Simulation summary

[DFT-r2SCAN] IrCo (Pnma): calculated band gap including spin-orbit coupling = 0.00 eV
[DFT-r2SCAN] ordered Hf1.5Zr0.5Au (P4mm): calculated band gap including spin-orbit coupling = 0.00 eV
[r²SCAN+U] Os2NiBa4O12 (R-3m): calculated band gap including spin-orbit coupling = 0.00 eV
[DFT-HSE06] PdAcAs (P6_3/mmc): calculated band gap including spin-orbit coupling = 0.00 eV
[DFT-r2SCAN] AuPt4Pd5 (P4/mmm): calculated band gap including spin-orbit coupling = 0.00 eV
[DFT-r2SCAN] Ru5WV2 (Pbam): calculated band gap including spin-orbit coupling = 0.00 eV
[DFT-r2SCAN] AlZnAuPd (F-43m): calculated band gap including spin-orbit coupling = 0.00 eV
[r²SCAN+rVV10] Ta2CrSeS5 (Cm): calculated band gap including spin-orbit coupling = 0.00 eV
[DFT-r2SCAN] Au7Sb3 (Immm): calculated band gap including spin-orbit coupling = 0.00 eV
[DFT-r2SCAN] PuAg6F12 (R-3): calculated band gap including spin-orbit coupling = 0.00 eV
[DFT-HSE06] In0.883Ga0.117N (P63mc), random alloy: calculated band gap including spin-orbit coupling = 0.87 eV, calculated band gap bowing parameter = 0.98 eV
[DFT-r2SCAN] Ga3Ir4ScY2 (P-4m2): calculated band gap including spin-orbit coupling = 0.00 eV
[DFT-r2SCAN] Ga4Zn3AuY2 (P-4m2): calculated band gap including spin-orbit coupling = 0.00 eV
[DFT-r2SCAN] ZnNi14Ta (P4/mmm): calculated band gap including spin-orbit coupling = 0.00 eV
[DFT-r2SCAN] RhCoTa (P6_3/mmc): calculated band gap including spin-orbit coupling = 0.00 eV
[DFT-HSE06] Nb9Te2S3 (P2_1/m): calculated band gap including spin-orbit coupling = 0.00 eV
[r²SCAN+rVV10] TlAgSe (P-6m2): calculated band gap including spin-orbit coupling = 0.00 eV
[DFT-r2SCAN] OsCrCaP2 (I-4m2): calculated band gap including spin-orbit coupling = 0.00 eV
[DFT-r2SCAN] AlZnHfSc (P4mm): calculated band gap including spin-orbit coupling = 0.00 eV
[DFT-HSE06] ZnSiAs2 (I-42d): calculated bandgap including spin-orbit coupling = 1.70 eV [measured: band gap 1.7 eV (chalcopyrite, 300 K, direct)]
[DFT-r2SCAN] Mo2W5Nb (I4/mmm): calculated band gap including spin-orbit coupling = 0.00 eV
[DFT-r2SCAN] HfZr3Se6 (C2/m): calculated band gap including spin-orbit coupling = 0.00 eV
[DFT-r2SCAN] Fe5WTi2B2 (P4/mbm): calculated band gap including spin-orbit coupling = 0.00 eV
[DFT-r2SCAN] Zr4Bi3 (I-43d): calculated band gap including spin-orbit coupling = 0.00 eV